{"formula": "Al2CuAgTe4", "sg": "I-42m", "case": "Cu-on-Ag antisite defect (CuAg), in the growth that favours it most", "xc": "r²SCAN+rVV10 with HSE06 band edges", "charge-state 0 formation energy (EF at the VB maximum) [eV]": -0.07}
{"formula": "Ce5CmN6", "sg": "C2/m", "xc": "DFT-r2SCAN", "ΔHf (incl. SOC) [eV atom⁻¹]": -1.678, "density of states at the Fermi level with spin-orbit coupling [per eV per atom]": 0.89}
{"formula": "Ga2SiS", "sg": "I-42d", "case": "(110) surface, 9.8 Å film", "xc": "DFT-r2SCAN", "E_surf [J/m2]": 0.77}
{"formula": "Mn2NaRb3Br8", "sg": "P-3m1", "xc": "r²SCAN+U+rVV10 shifted to the HSE06 gap", "index of refraction at 589 nm for light polarized perpendicular to the c-axis": 1.71, "refractive index nc at 589 nm": 1.75}
{"formula": "ZnBeTe2", "sg": "I-42d", "xc": "DFT-HSE06", "calculated smallest direct gap [eV]": 2.854}
{"formula": "Zn4NbHf5", "sg": "P4/mmm", "xc": "DFT-r2SCAN", "abs. cross section per particle volume (small sphere in water, 400–700 nm) [μm²/μm³]": 13, "abs. cross section per particle volume (small sphere in water, 700–1350 nm) [μm²/μm³]": 5.2}
{"formula": "CrSe2", "sg": "P-3m1", "xc": "vdW-DF-cx", "sliding barrier ΔE_slide [meV/Å²]": 2.31, "barrier height for layer gliding (at the higher-barrier gap where there are two) [meV/Å²]": 2.31}
{"formula": "CsKBaMnBr6", "sg": "P3m1", "xc": "DFT (LDA)", "calculated bandgap [eV]": 1.72}